Calculated properties

Q: What does PBEsol+DMFT give for ordered LaZr₀.₅Ti₀.₅Ge (P4̄m2)?
A: The Sommerfeld coefficient γ is 12.645 mJ/(mol K²).

Q: What does PBEsol+DMFT give for AlCo₃Cu₂ (C2/m)?
A: The Sommerfeld coefficient γ is 62.58 mJ/(mol K²).

Q: What does PBEsol+DMFT give for Ni₄Pt (I4/m)?
A: The Sommerfeld coefficient γ is 71.95 mJ/(mol K²).

Q: What does PBEsol+DMFT give for Fe₄IrTi₅ (P4/mmm)?
A: The Sommerfeld coefficient γ is 26.78 mJ/(mol K²).

Task: estimate the PBEsol+DMFT result for AgCu₂Ni (R3̄m).
Answer: Sommerfeld coefficient γ 8.572 mJ/(mol K²)

Q: What does PBEsol+DMFT give for LiMnN (Pmn2₁) (fixed LiFeN cell)?
A: The Sommerfeld coefficient γ is 19.155 mJ/(mol K²).

Q: What does PBEsol+DMFT give for D022 Al₃V (under uniaxial strain of -1.6% in the [100] direction)?
A: The Sommerfeld coefficient γ is 2.712 mJ/(mol K²).

Q: What does PBEsol+DMFT give for Fe₆Ge₆Ti (Immm)?
A: The Sommerfeld coefficient γ is 230.2 mJ/(mol K²).

Q: What does PBEsol+DMFT give for Ni₂SSe₂ (R3̄m)?
A: The Sommerfeld coefficient γ is 9.050 mJ/(mol K²).

Task: estimate the PBEsol+DMFT result for La3Cu2O7 (I4/mmm).
Answer: Sommerfeld coefficient γ 10.12 mJ/(mol K²)

Task: estimate the PBEsol+DMFT result for AsCaFePRh (Imm2) (strained +1.5% in shear between [010] and [001]).
Answer: Sommerfeld coefficient γ 8.180 mJ/(mol K²)

Q: What does PBEsol+DMFT give for GeIr₂NbSiTi (P3m1) (superlattice with 1/1 periodicity)?
A: The Sommerfeld coefficient γ is 8.946 mJ/(mol K²).